HSE06 run on tetragonal lanthanum tantalum oxide (LaTaO₄) [P4/nbm] finished: unit cell volume (12 atoms) = 166.3 Å³, volume per atom = 13.86 Å³
LDA run on tetragonal tin lead oxide (Sn₃Pb₅O₈) [I4mm] finished: volume of the conventional unit cell (Z = 2) = 589.7 Å³, volume per atom = 18.43 Å³
PET-OMat-S+D3(BJ) (machine-learned potential) run on monoclinic rubidium cadmium zinc sulfide (Rb₂CdZn₂S₄) [C2/m] finished: unit cell volume = 429.9 Å³, number of atoms in the cell = 18, volume per atom = 23.89 Å³
rev-vdW-DF2 run on trigonal TaSiCSn [P3m1] finished: unit-cell volume = 207.9 Å³, number of atoms in the cell = 12, volume per atom = 17.33 Å³
PBE run on orthorhombic In₂TeP [Imma] finished: cell volume = 454.6 Å³, number of formula units Z = 4
r²SCAN run on LiAgZn4Al2O8 [Pc] finished: unit-cell volume = 370.9 Å³, number of formula units Z = 2
r²SCAN run on Ca2Sn2Se3S [I4/mmm] finished: unit cell volume = 418.4 Å³, number of formula units Z = 2, volume per atom = 26.15 Å³
r2SCAN+SOC run on Y4AsP2Se [P2/m] finished: unit cell volume = 188.5 Å³, number of formula units Z = 1
LDA run on cubic RhSi [P2₁3] finished: unit cell volume (Z = 4) = 101.0 Å³
r2SCAN+rVV10 run on monoclinic terbium palladium germanide (Tb₂PdGe₂) [C2/m] finished: unit-cell volume (20 atoms) = 413.0 Å³
r2SCAN+rVV10 run on orthorhombic vanadium cobalt silicide (V₂CoSi₂) [Immm] finished: volume of the unit cell (10 atoms) = 123.0 Å³
HISS run on BaZnIn [C2/m] finished: volume of the unit cell (12 atoms) = 360.8 Å³, volume per atom = 30.07 Å³
PBEsol run on monoclinic iron cobalt silicide (FeCo₃Si₂) [C2/m] finished: unit cell volume (12 atoms) = 126.4 Å³, volume per atom = 10.54 Å³
GFN1-xTB (tight binding) run on Bi2Se [P-3m1] (remark: doubtful: it relaxed to a cell whose proportions differ from the given one's by over 8%) finished: unit cell volume (12 atoms) = 341.5 Å³
r²SCAN run on tetragonal barium platinum sulfide (BaPt₂S₃) [P4₁2₁2] finished: unit-cell volume = 575.3 Å³, number of formula units Z = 4
r²SCAN run on tetragonal VZn₂Ga intermetallic [P4/mmm] finished: unit cell volume = 55.64 Å³, number of atoms in the cell = 4